formula  symmetry  case  theory  p-type Seebeck coefficient S (10¹⁹ cm⁻³, 600 K, AMSET) [μV/K]  maximum p-type power factor along the best axis at 600 K from AMSET [μW/(cm K²)]  thermoelectric power factor (PF) anisotropy ratio, best/worst axis, with hole doping optimized for the best axis (AMSET, T = 600 K)
Cu2SiSe3  Cc  temperature: 600, bands: hse06, carriers: holes, doping: 19  AMSET without the carriers' screening of phonons (r²SCAN's bands fitted to HSE06's, with spin-orbit coupling)  422  50.0  3.4